{"compound": "AuSr4", "space_group": "P2/m, no. 10", "method": "DFT (PBEsol)", "unit cell volume [Å³]": 228.8, "number of atoms in the cell": 5, "volume per atom [Å³]": 45.77}
{"compound": "MoSeTe", "space_group": "P-3m1, no. 164", "method": "r2SCAN+D4", "unit cell volume [Å³]": 139.5, "number of atoms in the cell": 6}
{"compound": "BCNb4", "space_group": "Fdd2, no. 43", "method": "DFT (r2SCAN)", "unit cell volume (48 atoms) [Å³]": 693.3}
{"compound": "Rb2TiBr4Cl2", "space_group": "I4/mmm", "method": "DFT (r2SCAN)", "unit cell volume [Å³]": 559.8, "number of atoms in the cell": 18, "volume per atom [Å³]": 31.10}
{"compound": "Ba2F6Sr", "space_group": "P-3m1, no. 164", "method": "DFT (PBEsol)", "unit cell volume [Å³]": 163.4, "number of formula units Z": 1}
{"compound": "NaInPu2Cl8", "space_group": "P2/m", "method": "r2SCAN+U", "unit cell volume [Å³]": 380.4, "number of atoms in the cell": 12, "volume per atom [Å³]": 31.70}
{"compound": "Hf3Sn", "space_group": "P63/mmc, no. 194", "method": "DFT (r2SCAN)", "unit cell volume [Å³]": 171.2, "number of formula units Z": 2}
{"compound": "SeSn2Te3Zn2", "space_group": "P3m1, no. 156", "method": "SevenNet-0+D3(BJ) (machine-learned potential)", "unit cell volume [Å³]": 265.8, "number of formula units Z": 1, "volume per atom [Å³]": 33.22}
{"compound": "triclinic P4Ru", "method": "hybrid DFT (HSE06)", "unit cell volume (15 atoms) [Å³]": 230.4}
{"compound": "C4F12P2", "space_group": "P-1, no. 2", "method": "r2SCAN+D3(BJ)", "remark": "doubtful", "unit cell volume [Å³]": 241.2, "number of formula units Z": 1}
{"compound": "K2AcLaSe4", "space_group": "P2/m", "method": "r2SCAN+SOC", "unit cell volume [Å³]": 268.4, "number of formula units Z": 1}
{"compound": "Co2O4PdSi", "space_group": "Fmm2, no. 42", "method": "DFT (r2SCAN)", "unit cell volume [Å³]": 374.6, "number of atoms in the cell": 32, "volume per atom [Å³]": 11.70}
{"compound": "Ge2Li3Ni5", "space_group": "R-3m, no. 166", "method": "DFT (r2SCAN)", "unit cell volume (hexagonal axes, 30 atoms) [Å³]": 331.2, "volume per atom [Å³]": 11.04}
{"compound": "zinc blende GeSi", "space_group": "F-43m, no. 216", "method": "hybrid DFT (HSE06)", "unit cell volume [Å³]": 171.1, "number of formula units Z": 4}
{"compound": "Ti2WCo3Ge3", "space_group": "Amm2", "method": "DFT (PBEsol)", "unit cell volume (Z = 2) [Å³]": 237.3}
{"compound": "BBe2F2KO3", "space_group": "R32, no. 155", "method": "SevenNet-l3i5 (machine-learned potential)", "unit cell volume (hexagonal axes, 27 atoms) [Å³]": 335.7}
{"compound": "NiSn2", "space_group": "Fm-3m", "method": "DFT (LDA)", "unit cell volume [Å³]": 233.7, "number of formula units Z": 4}
{"compound": "PbCdS2", "space_group": "P3m1", "method": "PET-OMat-S (machine-learned potential)", "unit cell volume [Å³]": 123.3, "number of atoms in the cell": 4}
{"compound": "Cd2MgTe3", "space_group": "I-4m2, no. 119", "method": "DFT (r2SCAN)", "unit cell volume (12 atoms) [Å³]": 416.7}
{"compound": "Ag2Lu2MgTe5", "space_group": "R3m", "method": "r2SCAN+rVV10", "unit cell volume (hexagonal axes) [Å³]": 928.2, "number of formula units Z": 3}
{"compound": "Ca8F12O40Si19", "space_group": "P1, no. 1", "method": "DFT (r2SCAN)", "unit cell volume (79 atoms) [Å³]": 1106}
{"compound": "Ca2O6TiZr", "space_group": "R3, no. 146", "method": "DFT (r2SCAN)", "unit cell volume (hexagonal axes) [Å³]": 385.8, "number of formula units Z": 3, "volume per atom [Å³]": 12.86}
{"compound": "BiGa2Se4", "space_group": "P4/nnc, no. 126", "method": "r2SCAN+rVV10", "unit cell volume [Å³]": 754.0, "number of formula units Z": 4, "volume per atom [Å³]": 26.93}
{"compound": "C3Nb4", "space_group": "R3m, no. 160", "method": "DFT (PBE)", "unit cell volume (hexagonal axes) [Å³]": 265.7, "number of formula units Z": 3, "volume per atom [Å³]": 12.65}
{"compound": "EuSi6", "space_group": "Cmcm", "method": "DFT (LDA)", "unit cell volume (Z = 4) [Å³]": 500.1}
{"compound": "Hf3Ti2Se10", "space_group": "C2/m", "method": "r2SCAN+D3(BJ)", "unit cell volume [Å³]": 718.7, "number of formula units Z": 2}
{"compound": "Co", "space_group": "Fm-3m, no. 225", "method": "DFT (LDA)", "unit cell volume (4 atoms) [Å³]": 40.05}
{"compound": "CaIrPtGe2", "space_group": "P4/nmm", "method": "hybrid DFT (HSE06)", "unit cell volume (Z = 2) [Å³]": 182.4}
{"compound": "CdMgS4Si", "space_group": "I-4, no. 82", "method": "r2SCAN+rVV10", "unit cell volume (14 atoms) [Å³]": 311.4}
{"compound": "AuPt5", "space_group": "P4/mmm, no. 123", "method": "DFT (r2SCAN)", "unit cell volume (6 atoms) [Å³]": 93.96}
{"compound": "Ba5Mg6", "space_group": "P-6m2, no. 187", "method": "DFT (PBEsol)", "unit cell volume (Z = 1) [Å³]": 419.4}
{"compound": "As3Ga4N", "space_group": "P-43m, no. 215", "method": "SCAN", "unit cell volume (Z = 1) [Å³]": 155.4}